Calculated properties

| Crystal | Space group | Method | Asymptotic Curie temperature [K] | experimental value |
|---|---|---|---|---|
| CrMnRu | Imma, #74 | r2SCAN | -1400 | - |
| Sn2MoF8 | P-1 | r2SCAN+U+rVV10 | 1.0 | - |
| Mo2CrB2 | P4/mbm | r2SCAN | -117 | - |
| Cr2TiO4 | I4_1/amd, #141 | r2SCAN | -748 | - |
| KNi2(SeO4)2(OH)·H2O | Cm, #8 | r2SCAN+U | -5.2 | - |
| OsBr5 | P-1 | r2SCAN+rVV10 | -399 | - |
| hexagonal yttrium orthoferrite | P6_3/mmc, #194 | r2SCAN | -995 | - |
| CrTiVSe4 | Cm, #8 | r2SCAN | -99 | - |
| Sr3RuN3 | Cmcm, #63 | r2SCAN | -117 | - |
| Ta2Co3P | P6_3/mmc, #194 | r2SCAN | 28 | - |
| MnTa2O6 | Pbcn | r2SCAN+U | -11 | Curie-Weiss temperature -22 K (ceramic, Curie-Weiss fit 90-300 K) |
| alpha1-Cr2P2O7 | C2/c | r2SCAN+U | -31 | - |